Computed values

compound; space group; system; theory; remark; result
tetragonal strontium chromate(VI) (SrCrO₄); I4₁/a; V_Sr defect; HSE06 hybrid DFT; -; "charge-state transition level (0/-2) referenced to the VBM 1.48 eV; charge-state transition level (0/-2) under the CBM 2.37 eV"
cubic GaAl₃N₄; P-43m; N_Ga defect; HSE06 hybrid DFT; -; "charge-state transition level (-1/-2) referenced to the VBM 4.35 eV; charge-state transition level (-1/-2) under the CBM 0.28 eV"
tetragonal MgCdSn₂As₄; I-4; C_As defect; DD-RSH-CAM; -; "charge-state transition level (0/-1) referenced to the VBM 0.02 eV; charge-state transition level (0/-1) under the CBM 0.93 eV"
orthorhombic indium sesquiselenide (In₂Se₃); Imm2; F_Se defect, on the 2a site, fractional coordinates 0, 0, 0.28; DD-RSH-CAM; further charges may be stable; "charge-state transition level (+1/-1) referenced to the VBM 1.43 eV; charge-state transition level (+1/-1) under the CBM 0.02 eV"
trigonal HgCdTe₂; P3m1; Te_Hg defect; r2SCAN+rVV10 with HSE06 band edges; further charges may be stable; "charge-state transition level (+2/+1) referenced to the VBM 0.03 eV; charge-state transition level (+2/+1) under the CBM 0.58 eV; charge-state transition level (+1/0) referenced to the VBM 0.23 eV; charge-state transition level (+1/0) under the CBM 0.39 eV"
monoclinic BaSi(PO₄)₂; C2/m; Cl_O defect, Wyckoff position 4i (0.32, 0, 0.88); HSE06 hybrid DFT; -; "charge-state transition level (+1/-1) referenced to the VBM 4.24 eV; charge-state transition level (+1/-1) under the CBM 3.16 eV"
monoclinic Zn₃Se₂S; Cc; Seᵢ defect; HSE06 hybrid DFT; -; "charge-state transition level (+2/+1) referenced to the VBM 0.44 eV; charge-state transition level (+2/+1) under the CBM 2.23 eV"
palmierite-type tribasic barium phosphate; -; Oᵢ defect; DD-RSH-CAM; -; "charge-state transition level (-1/-2) referenced to the VBM 5.69 eV; charge-state transition level (-1/-2) under the CBM 3.36 eV"
2H-WSe2; P63/mmc; Re on W's site; r2SCAN+rVV10 with HSE06 band edges; -; "charge-state transition level (+1/0) referenced to the VBM 1.07 eV; charge-state transition level (+1/0) under the CBM 0.43 eV; charge-state transition level (0/-1) referenced to the VBM 1.39 eV; charge-state transition level (0/-1) under the CBM 0.11 eV"
orthorhombic magnesium tellurite molybdate (MgMoTeO₆); P2₁2₁2; Al_Mg defect; DD-RSH-CAM; further charges may be stable; "charge-state transition level (+1/0) referenced to the VBM 4.15 eV; charge-state transition level (+1/0) under the CBM 1.09 eV"
ilmenite-type zinc tin trioxide; R-3; Sn_Zn defect; HSE06 hybrid DFT; further charges may be stable; "charge-state transition level (+2/+1) referenced to the VBM 3.29 eV; charge-state transition level (+2/+1) under the CBM 0.07 eV; charge-state transition level (+1/0) referenced to the VBM 3.34 eV; charge-state transition level (+1/0) under the CBM 0.02 eV"
monoclinic strontium pentafluoroaluminate (SrAlF₅); P2₁/c; V_F defect, 4e site (0.22, 0.61, 0.85); r2SCAN with HSE06 band edges; -; "charge-state transition level (+1/0) referenced to the VBM 7.67 eV; charge-state transition level (+1/0) under the CBM 2.14 eV; charge-state transition level (0/-1) referenced to the VBM 8.24 eV; charge-state transition level (0/-1) under the CBM 1.57 eV"